FeGaAl [No. 47] was studied in r²SCAN, where its absorption cross section per unit volume of a small sphere in water from 400 to 700 nm equals 14 μm²/μm³ and its absorption cross section per unit volume of a small sphere in water from 700 to 1350 nm equals 5.0 μm²/μm³.

ZnInSb2 [No. 122] was studied in r2SCAN+rVV10, where its absorption cross section per unit volume of a small sphere in water from 400 to 700 nm equals 10 μm²/μm³ and its absorption cross section per unit volume of a small sphere in water from 700 to 1350 nm equals 19 μm²/μm³.

Within r²SCAN, Sc3Ni2CuAl3 [P-62m] is found to have an absorption cross section per unit volume of a small sphere in water from 400 to 700 nm of 15 μm²/μm³ and an absorption cross section per unit volume of a small sphere in water from 700 to 1350 nm of 4.9 μm²/μm³.

Within r²SCAN, La5NiAg4 [No. 123] is found to have an absorption cross section per unit volume of a small sphere in water from 400 to 700 nm of 23 μm²/μm³ and an absorption cross section per unit volume of a small sphere in water from 700 to 1350 nm of 8.0 μm²/μm³.

Within r²SCAN, MnRh5Ga4 [No. 123] is found to have an absorption cross section per unit volume of a small sphere in water from 400 to 700 nm of 15 μm²/μm³ and an absorption cross section per unit volume of a small sphere in water from 700 to 1350 nm of 5.7 μm²/μm³.

Within r²SCAN, Zr2PdSi2 [C2/m] is found to have an absorption cross section per unit volume of a small sphere in water from 400 to 700 nm of 14 μm²/μm³ and an absorption cross section per unit volume of a small sphere in water from 700 to 1350 nm of 4.9 μm²/μm³.

Within r²SCAN, Zr5Ag [No. 123] is found to have an absorption cross section per unit volume of a small sphere in water from 400 to 700 nm of 16 μm²/μm³ and an absorption cross section per unit volume of a small sphere in water from 700 to 1350 nm of 4.2 μm²/μm³.

ScHf3Ru4 [No. 47] was studied in r²SCAN, where its absorption cross section per unit volume of a small sphere in water from 400 to 700 nm equals 11 μm²/μm³ and its absorption cross section per unit volume of a small sphere in water from 700 to 1350 nm equals 5.0 μm²/μm³.